Computed values

SmMoO$_{4}$ in C2/c by r2SCAN+U => effective electron mass at 17° to the ab-plane normal 0.80 mₑ, electron effective mass along b 1.3 mₑ, conduction-band effective mass at 17° from the a axis 2.1 mₑ
C$_{4}$H$_{8}$N$_{4}$O$_{2}$ in P-1 by r2SCAN+rVV10 shifted to the HSE06 gap => photon energy at which the direct absorption coefficient reaches 1 μm⁻¹ 4.90 eV, computed onset–gap separation (E$_{onset}$ − E$_{gap}$) 0.00 eV, photon energy at which the direct absorption coefficient reaches 10 μm⁻¹ 5.01 eV, α$_{direct}$ at λ = 589 nm 0.00 per μm, ideal solar cell efficiency η (thickness L = 0.5 μm, direct absorption) 0.0 %
HgCdZn in I4mm by r2SCAN+rVV10 => formation energy 0.07 eV/atom
La$_{2}$PtPd in R-3m, (11-20) surface plane, 6.3 Å film by DFT-r2SCAN => vacuum work function 2.99 eV
BaHBrCl in Pm, at 4 GPa by DFT-r2SCAN => lowest zone-center optical phonon frequency (negative if imaginary) 51.90 1/cm
Ag7PS6 in P213, N on S's site, site 12b at 0.11 0.62 0.12 by r2SCAN with HSE06 band edges => (0/-) acceptor level above the valence band 0.12 eV, (0/-) acceptor level below the conduction band 1.85 eV
Y$_{2}$MnCo in Amm2 by DFT-r2SCAN => net magnetic moment μ 0.00 μB per atom
CaZrMn$_{4}$Si$_{4}$ in P4/mmm by DFT-r2SCAN => density 5.03 g/cm3, energy relative to the most stable decomposition products 44 meV per atom, energy of cohesion 4.45 eV/atom, DOS at the Fermi level 0.36 per eV per atom